Computed values

Within r²SCAN, CuPt-ordered In0.5Ga0.5P in #160 is found to have a Frohlich coupling (hole) of 0.25 and a Frohlich coupling (electron) of 0.13.